Computed values

SrY2O4 in Pnma by DFT (r2SCAN) => bulk modulus B 121 GPa
ZrHfGe₂O₈ in I4̄m2, #119, n-type carriers by r²SCAN + SOC => Seebeck coefficient S at T = 900 K and doping concentration 1e+18 cm⁻³ -588 μV K⁻¹, Seebeck coefficient S at T = 900 K and doping concentration 1e+19 cm⁻³ -392 μV K⁻¹, Seebeck coefficient S at T = 900 K and doping concentration 1e+20 cm⁻³ -212 μV K⁻¹, Seebeck coefficient S at T = 900 K and doping concentration 1e+21 cm⁻³ -110 μV K⁻¹